First-principles data

compound; space group; functional; result
monoclinic Sn2Te; P2_1/m; rVV10; "volume of the conventional unit cell 227.3 Å³; number of atoms in the cell 6"
SiSn; P-3m1; PBE; volume of the conventional unit cell (4 atoms) 110.5 Å³
cubic ZnMg3O4; Pm-3m; PBE; "volume of the conventional unit cell 78.07 Å³; number of atoms in the cell 8"
tetragonal InKFr2H2F4; I4/mmm; MS-PBEl; "volume of the conventional unit cell 434.2 Å³; number of atoms in the cell 20"